## TiAuAl (Immm)
DFT (PBEsol) results
unit cell volume (Z = 4): 190.9 Å³

## TiNbRu3Al3 intermetallic (Pmm2, #25)
vdW-DF3-opt2 results
unit cell volume: 118.2 Å³
number of atoms in the cell: 8
volume per atom: 14.77 Å³

## Cu (Fm-3m)
DFT (PBEsol) results
unit cell volume: 45.39 Å³
number of atoms in the cell: 4

## NiMnSc2O6 (P21/c)
DFT (r2SCAN) results
unit cell volume: 195.2 Å³
number of atoms in the cell: 20

## magnesium aluminum hafnium oxide (MgAl2HfO6) (P4/mmm, #123)
DFT (PBEsol) results
unit cell volume (10 atoms): 94.38 Å³

## FeIn (P4/mmm)
DFT (r2SCAN) results
remark: doubtful: it relaxed to a cell whose proportions differ from the given one's by over 8%
unit cell volume: 33.31 Å³
number of formula units Z: 1
volume per atom: 16.65 Å³

## Ni6ZnSn intermetallic (Fm-3m, #225)
DFT (r2SCAN) results
unit cell volume (32 atoms): 379.5 Å³

## Nb6MoRh (Cmmm)
DFT (PBEsol) results
unit cell volume (Z = 2): 265.8 Å³

## indium gallium oxide (InGaO3) (R3c, #161)
DFT (PBEsol) results
unit cell volume (hexagonal axes, 30 atoms): 334.5 Å³

## Sr2PdTeO6 (C2/m)
DFT (PBEsol) results
unit cell volume: 273.8 Å³
number of formula units Z: 2
volume per atom: 13.69 Å³

## TaPd2 (Immm)
PET-OMAD-S (machine-learned potential) results
unit cell volume: 91.70 Å³
number of formula units Z: 2
volume per atom: 15.28 Å³

## strontium titanium nickel arsenide (SrTiNiAs2) (I-4m2, #119)
DFT (r2SCAN) results
unit cell volume (10 atoms): 203.1 Å³

## ZrRuCoAl intermetallic (F-43m, #216)
HISS results
remark: doubtful: the cell isn't fully relaxed
unit cell volume: 228.2 Å³
number of atoms in the cell: 16

## HfTa2W2C5 (Imm2)
DFT (r2SCAN) results
unit cell volume (20 atoms): 220.9 Å³

## Mg2Sn9O13 (C2/m)
DFT (r2SCAN) results
unit cell volume: 726.7 Å³
number of atoms in the cell: 48
volume per atom: 15.14 Å³

## In3PAsSb (P3m1, #156)
DFT (PBEsol) results
unit cell volume (24 atoms): 703.9 Å³